| crystal | symmetry | functional | result |
|---|---|---|---|
| Mg5HfIn6 | Immm | r2SCAN | imaginary part of the interband dielectric function at 3 eV 16; imaginary part of the interband dielectric function at 5 eV 3.1 |
| Sr4Cu3Ga | Pmm2, #25 | r2SCAN | imaginary part of the interband dielectric function at 0.5 eV 60; imaginary part of the interband dielectric function at 0.75 eV 36; imaginary part of the interband dielectric function at 1 eV 21; imaginary part of the interband dielectric function at 1.25 eV 19; imaginary part of the interband dielectric function at 1.5 eV 14; imaginary part of the interband dielectric function at 2 eV 8.8 |
| Ca6Ag5In | Cmmm, #65 | r2SCAN | imaginary part of the interband dielectric function at 3 eV 5.4; imaginary part of the interband dielectric function at 5 eV 3.2 |
| SrCaCuSb2 | Cmc2_1, #36 | r²SCAN+rVV10 | imaginary part of the interband dielectric function at 3 eV 11; imaginary part of the interband dielectric function at 5 eV 7.4 |
| Cu4Si | Imma, #74 | r2SCAN | imaginary part of the interband dielectric function at 3 eV 12; imaginary part of the interband dielectric function at 5 eV 7.1 |
| Li3Ir2Ga3 | R3m, #160 | r2SCAN | imaginary part of the interband dielectric function at 3 eV 8.9; imaginary part of the interband dielectric function at 5 eV 4.6 |
| Cu2S | P2_1, #4 | r2SCAN | imaginary part of the interband dielectric function at 0.5 eV 6.6; imaginary part of the interband dielectric function at 0.75 eV 5.3; imaginary part of the interband dielectric function at 1 eV 5.2; imaginary part of the interband dielectric function at 1.25 eV 5.9; imaginary part of the interband dielectric function at 1.5 eV 5.8; imaginary part of the interband dielectric function at 2 eV 7.1 |
| Ni5Pd | Cmmm, #65 | r2SCAN | imaginary part of the interband dielectric function at 0.5 eV 51; imaginary part of the interband dielectric function at 0.75 eV 35; imaginary part of the interband dielectric function at 1 eV 33; imaginary part of the interband dielectric function at 1.25 eV 37; imaginary part of the interband dielectric function at 1.5 eV 30; imaginary part of the interband dielectric function at 2 eV 21 |
| NiRh4CuGa2 | P4/mmm, #123 | r2SCAN | imaginary part of the interband dielectric function at 0.5 eV 36; imaginary part of the interband dielectric function at 0.75 eV 42; imaginary part of the interband dielectric function at 1 eV 36; imaginary part of the interband dielectric function at 1.25 eV 31; imaginary part of the interband dielectric function at 1.5 eV 30; imaginary part of the interband dielectric function at 2 eV 24 |
| Fe6Ge2P | P-62m, #189 | r2SCAN | imaginary part of the interband dielectric function at 3 eV 12; imaginary part of the interband dielectric function at 5 eV 9.3 |
| Sc3Ga2Al | Cmmm, #65 | r2SCAN | imaginary part of the interband dielectric function at 3 eV 16; imaginary part of the interband dielectric function at 5 eV 7.6 |
| CaAgZnGa2 | I-4m2 | r2SCAN | imaginary part of the interband dielectric function at 0.5 eV 38; imaginary part of the interband dielectric function at 0.75 eV 22; imaginary part of the interband dielectric function at 1 eV 17; imaginary part of the interband dielectric function at 1.25 eV 13; imaginary part of the interband dielectric function at 1.5 eV 11; imaginary part of the interband dielectric function at 2 eV 12 |